GdYb2VO6 [C2/m]; r2SCAN+U; electronic density of states N(E<sub>F</sub>) with SO coupling 1.07 per eV per atom
PtCu3 [Pm-3m], -2% biaxial strain in the (110) plane; r²SCAN; crystallographic density D<sub>x</sub> 13.05 g/cm³; average nearest-neighbour interatomic distance 2.553 Å; smallest first-neighbour distance of platinum 2.553 Å; maximum first-shell Pt–neighbour separation r<sub>max</sub> 2.662 Å; strain component in the direction normal to (110) 2.179 %
CoO2 [C2/m]; spin-polarised G0W0 from HSE06 (with PBEsol+U's spin-orbit coupling added); CBM spin splitting (G0W0+SOC, HSE06 starting point) 0.00 eV; HSE06+G0W0 band gap with spin-orbit coupling 1.99 eV; offset of the lowest unoccupied d level above the conduction band edge from HSE06-based G₀W₀ including spin-orbit coupling 0.00 eV
Ca<sub>2</sub>Ge<sub>3</sub>O<sub>8</sub> [C2/m], at 300 K; r²SCAN; phonon frequency below which 50% of the heat is carried 72 cm⁻¹; phonon frequency below which 90% of the heat is carried 207 cm⁻¹
Pd<sub>4</sub>Ca<sub>2</sub>GeP<sub>3</sub> [P-4m2]; r²SCAN; bare plasma frequency ω<sub>pl</sub> 4.37 eV; root-mean-square Fermi velocity 5.19 ×10⁵ m/s; ρ<sub>0</sub> × λ 14.1 ×10⁻¹⁶ Ω m²; ħω_p,min 4.10 eV; Drude plasma energy (maximum over directions) 4.49 eV; ρλ product along the best axis 13.0 ×10⁻¹⁶ Ω m²
Ni<sub>4</sub>Co<sub>4</sub>Fe [I4/mmm]; r²SCAN; average Bader charge of Fe 0.38 e; average Bader charge of Co 0.06 e; average Bader charge of Ni -0.16 e
ordered Mg<sub>0.5</sub>Hg<sub>0.5</sub>Te [R3m]; r²SCAN; average volume per atom 34.7 Å3/atom
T2-Al<sub>2</sub>MgC<sub>2</sub> (0001) surface [P-3m1], outermost layer Al, subsurface C, from the bulk band edges; HSE; surface electron affinity (EA) 1.53 eV
CrKCs<sub>2</sub>Br<sub>6</sub> (110) surface [Fm-3m], 7.9 Å film; r2SCAN+rVV10; net spin moment 0.30 μB/atom
CoY<sub>2</sub>GeO<sub>6</sub> [P2<sub>1</sub>/c]; r2SCAN+U; energy above the convex hull 0.0 meV atom⁻¹; crystallographic density D<sub>x</sub> 6.08 g/cm³
C5H6LiN3O3 [P21/c]; r2SCAN+rVV10; average volume per atom 8.5 Å3/atom
AuSbO3 [C2/m], N on O's site, site 8j at 0.13 0.19 0.33, in equilibrium with the phases into which the crystal would decompose; r2SCAN with HSE06 band edges (remark: The perfect crystal gains by a distortion that a defect or a carrier set off in another calculation, so it is probably unstable at 0 K, and these numbers are for the undistorted form); ΔE<sub>f</sub>(q = 0) with the Fermi energy at the VBM 4.08 eV; ΔE<sub>f</sub>(q = -1) with the Fermi energy at the VBM 4.25 eV
Ca7GaNb8F48 [P-1]; r²SCAN; average volume per atom 18.5 Å3/atom
CoMn<sub>2</sub>Hf<sub>3</sub> [Pmmm]; r²SCAN; μ<sub>0M</sub> 0.24 T; degree of spin polarisation at the Fermi energy -17 %
InHgCsI<sub>6</sub> [P312]; MS-B86bl; electron band mass 0.62 m_0
Bi<sub>2</sub>La<sub>4</sub>S<sub>9</sub> [Pnma], Sn incorporated on the Bi sublattice, site 4c at 0.43 0.25 0.44; r2SCAN+rVV10 with HSE06 band edges; no-phonon line energy for electron trapping by the defect in charge state 0 0.91 eV; reorganisation energy λ for electron capture by a centre of charge 0 0.33 eV; average phonon energy ⟨ħω⟩ for electron trapping at a defect of charge 0 30 meV; Huang–Rhys factor S (lower bound, electron capture, q = 0) 11.1; classical electron capture barrier for charge state 0 0.26 eV; vertical emission energy for radiative electron capture by the 0 state 0.58 eV
GaBaK [P-3m1]; r²SCAN; principal plasma energy ratio ħω_p,mid/ħω_p,max 1; solar absorption efficiency of a flat surface 51 %; T<sub>vis</sub> (daylight, 10 nm thick film) 54 %; localized surface plasmon resonance quality factor −ε<sub>1</sub>/ε<sub>2</sub> at 633 nm 0.44; optical reflectivity at a wavelength of 633 nm 50 %; polarised reflectance contrast ΔR at 633 nm 14 points
IrLaAs [I4<sub>1</sub>md], +1% biaxial strain in the (100) plane; GGA-PBEsol; wavenumber of the lowest-lying optical phonon at the Brillouin zone centre (negative if imaginary) 60.11 cm⁻¹
Hf2Al [P63/mmc]; r²SCAN; Hf–Al nearest-neighbor distance 2.78 Å; closest Hf–Hf contact distance 2.94 Å
M-type lutetium tantalate, N incorporated on the O sublattice, site 8f at 0.25 0.47 0.22; r2SCAN with HSE06 band edges; no-phonon line energy for electron trapping by the defect in charge state 0 3.87 eV; reorganisation energy λ for electron capture by a centre of charge 0 1.21 eV; average phonon energy ⟨ħω⟩ for electron trapping at a defect of charge 0 52 meV; Huang–Rhys factor S (lower bound, electron capture, q = 0) 23.2; vertical emission energy for radiative electron capture by the 0 state 2.66 eV
barite-type barium selenate, hole carriers; r2SCAN + spin-orbit coupling (remark: The holes are so heavy that they may hop rather than move in bands, which the calculation assumes); S at carrier concentration 1e+18 cm⁻³ and T = 600 K 825 μV/K; S at carrier concentration 1e+19 cm⁻³ and T = 600 K 626 μV/K; S at carrier concentration 1e+20 cm⁻³ and T = 600 K 428 μV/K; S at carrier concentration 1e+21 cm⁻³ and T = 600 K 234 μV/K
NiCo<sub>4</sub>B [Cmcm]; r²SCAN (remark: the magnetic order is undecided); net spin moment 1.28 μB/atom
BaHgPdF6 [C2]; r²SCAN; splitting of the top two valence bands 0.20 eV
MnZnO<sub>2</sub> [P3m1]; HSE; theoretical minimum direct band gap 1.74 eV
Cu3Se2 [R32], +3.6% biaxial strain in the (0001) plane; r²SCAN; average DOS within approximately ±0.2 eV of the Fermi level 0.664 states/eV per atom; total energy per atom referenced to zero strain 10.33 meV atom⁻¹; avg. in-plane stress (+ = tension) 3.071 GPa
Be<sub>2</sub>Ag<sub>2</sub>F<sub>7</sub> [C2/m]; r2SCAN + spin-orbit coupling; m<sub>orb</sub>(Ag) for M ∥ b 0.045 Bohr magnetons; orbital moment of Ag with magnetisation in the [0.74 0 1] direction 0.049 Bohr magnetons
Ru2MnSn [Fm-3m], (100) surface, ending in MnSn over 2 Ru; r²SCAN; vacuum work function 3.59 eV
Sb<sub>3</sub>Ta/a-ZrO<sub>2</sub>; r²SCAN (remark: a learned potential made the glass); vacuum work function of the separated metal slab 4.41 eV; ideal work of separation with unrelaxed surfaces 0.378 J/m2
VCsSe<sub>3</sub> [C222<sub>1</sub>]; PET-OMat-S (machine-learned potential); average volume per atom 31.0 Å3/atom
PtAuS<sub>2</sub>O<sub>8</sub> [C2/m]; r2SCAN shifted to the HSE06 gap; theoretical E<sub>onset</sub> − E<sub>g</sub> 0.19 eV; optical absorption edge at 10 μm⁻¹ (direct transitions only) 1.94 eV; ideal solar cell efficiency for a 0.5 μm thick absorber with direct absorption only 21.5 %
sodium aluminate [I-42d]; r²SCAN; wavenumber of the lowest-lying optical phonon at the Brillouin zone centre (negative if imaginary) 144.9 cm⁻¹
HfRb<sub>2</sub>ClBr<sub>5</sub> [I4mm]; HSE (remark: doubtful: two programs disagree under PBEsol); direction-averaged hole mass m<sub>h</sub> (harmonic mean) 1.292 m_0